r2SCAN meta-GGA predicts that Ca11Mn2N10 (space group Cm) has a volume of the unit cell (46 atoms) of 808.2 Å³ and a volume per atom of 17.57 Å³.
HSE12s predicts that YAgAl (space group #12) has a volume of the unit cell (Z = 4) of 262.1 Å³.
r2SCAN meta-GGA predicts that Li4Pa3HfSe8 (space group #166) has a volume of the unit cell (hexagonal axes, 48 atoms) of 1084 Å³.
r2SCAN meta-GGA gives Cu2HgSiSeS3 (space group #8) a volume of the unit cell (Z = 2) of 319.8 Å³ and a volume per atom of 19.99 Å³.
DFT (PBE) gives Tm2S3 (space group #206) a volume of the unit cell of 1974 Å³ and a number of atoms in the cell of 80.
r2SCAN meta-GGA predicts that ThTe (space group #187) has a volume of the unit cell (Z = 1) of 63.90 Å³.
SevenNet-0+D3(BJ) (machine-learned potential) predicts that AgSCO3F3 (space group #148) has a volume of the unit cell (hexagonal axes) of 775.3 Å³ and a number of formula units Z of 6.
r2SCAN+D3(BJ) predicts that NbTiReWS8 (space group #25) has a volume of the unit cell of 220.2 Å³ and a number of formula units Z of 1.